DFT results

LaMn3Ga4O12 (Im-3), at 600 K
functional: r²SCAN+U
cubic forces at classical thermal displacements percent of harmonic: 19

B4 La2 O9 (#2), 600 K
functional: r2SCAN meta-GGA
cubic forces at classical thermal displacements percent of harmonic: 16
four phonon percent of heat carrying phonons scattering: 8
tunnelling percent of conductivity: 20

CrVO3 (R3c), at 600 K
functional: r²SCAN+U
cubic forces at classical thermal displacements percent of harmonic: 20
four phonon percent of heat carrying phonons scattering: 5
tunnelling percent of conductivity: 4

Ge1 Li1 Nd1 O4 (#60), 600 K
functional: r2SCAN meta-GGA
cubic forces at classical thermal displacements percent of harmonic: 22
four phonon percent of heat carrying phonons scattering: 7
tunnelling percent of conductivity: 25

CuAuIn2Te4 (copper gold indium telluride) (#82), 300 K
functional: r²SCAN+rVV10
cubic forces at classical thermal displacements percent of harmonic: 23
four phonon percent of heat carrying phonons scattering: 31
tunnelling percent of conductivity: 10

chromium(III) tantalate (#109), 600 K
functional: r²SCAN+U
cubic forces at classical thermal displacements percent of harmonic: 19
four phonon percent of heat carrying phonons scattering: 8
tunnelling percent of conductivity: 8

Sr6Te3Se2S (C2/m), at 300 K
functional: r²SCAN+rVV10
cubic forces at classical thermal displacements percent of harmonic: 19
four phonon percent of heat carrying phonons scattering: 10
tunnelling percent of conductivity: 4

In3CrO6 (R-3), at 300 K
functional: r²SCAN+U
cubic forces at classical thermal displacements percent of harmonic: 15
four phonon percent of heat carrying phonons scattering: 3
tunnelling percent of conductivity: 3

BiAlS3 (P21/c), at 300 K
functional: r²SCAN+rVV10
cubic forces at classical thermal displacements percent of harmonic: 17
four phonon percent of heat carrying phonons scattering: 7
tunnelling percent of conductivity: 11

BiRuO4 (bismuth ruthenium oxide) (#15), 300 K
functional: r2SCAN meta-GGA
cubic forces at classical thermal displacements percent of harmonic: 15
four phonon percent of heat carrying phonons scattering: 11
tunnelling percent of conductivity: 7

Cl1 Ga1 Te1 (#58), 300 K
functional: r²SCAN+rVV10
cubic forces at classical thermal displacements percent of harmonic: 18
four phonon percent of heat carrying phonons scattering: 15
tunnelling percent of conductivity: 3

β-strontium monoaluminate (#173), 600 K
functional: r2SCAN meta-GGA
cubic forces at classical thermal displacements percent of harmonic: 21
four phonon percent of heat carrying phonons scattering: 23
tunnelling percent of conductivity: 73

copper(II) metaphosphate (#15), 300 K
functional: r2SCAN meta-GGA
cubic forces at classical thermal displacements percent of harmonic: 13

Ca1 Mg2 N1 Sb1 (#123), 300 K
functional: r2SCAN meta-GGA
cubic forces at classical thermal displacements percent of harmonic: 14
four phonon percent of heat carrying phonons scattering: 16
tunnelling percent of conductivity: 4

Cu2HfTe3 (copper hafnium telluride) (#12), 600 K
functional: r2SCAN meta-GGA
cubic forces at classical thermal displacements percent of harmonic: 29
four phonon percent of heat carrying phonons scattering: 14
tunnelling percent of conductivity: 11

lutetium oxysulphide (#164), 300 K
functional: r2SCAN meta-GGA
cubic forces at classical thermal displacements percent of harmonic: 14
four phonon percent of heat carrying phonons scattering: 4
tunnelling percent of conductivity: 1

LiCa4B3N6 (Im-3m), at 600 K
functional: r2SCAN meta-GGA
cubic forces at classical thermal displacements percent of harmonic: 23

Y6RuO12 (yttrium ruthenium oxide) (#148), 300 K
functional: r2SCAN meta-GGA
cubic forces at classical thermal displacements percent of harmonic: 16
four phonon percent of heat carrying phonons scattering: 8
tunnelling percent of conductivity: 15

NdBi2O4Cl (P4/mmm), at 600 K
functional: r2SCAN meta-GGA
cubic forces at classical thermal displacements percent of harmonic: 22
four phonon percent of heat carrying phonons scattering: 18
tunnelling percent of conductivity: 12

YAlSe3 (Cmc21), at 300 K
functional: r²SCAN+rVV10
cubic forces at classical thermal displacements percent of harmonic: 19
four phonon percent of heat carrying phonons scattering: 9
tunnelling percent of conductivity: 2

Mn5CrO12 (manganese chromium oxide) (#12), 300 K
functional: r²SCAN+U+rVV10
cubic forces at classical thermal displacements percent of harmonic: 12
four phonon percent of heat carrying phonons scattering: 5

Cu2InGaTe4 (copper indium gallium telluride) (#121), 300 K
functional: r²SCAN+rVV10
cubic forces at classical thermal displacements percent of harmonic: 21
four phonon percent of heat carrying phonons scattering: 17
tunnelling percent of conductivity: 1

MgMo2O4 (magnesium molybdenum oxide) (#227), 600 K
functional: r²SCAN+U
cubic forces at classical thermal displacements percent of harmonic: 24
four phonon percent of heat carrying phonons scattering: 31
tunnelling percent of conductivity: 4

NZP-type TlZr2(PO4)3, 300 K
functional: r2SCAN meta-GGA
cubic forces at classical thermal displacements percent of harmonic: 13